## W2Os5SiB2 [P4/mbm]
PBE results
volume: 12.6 Å^3/atom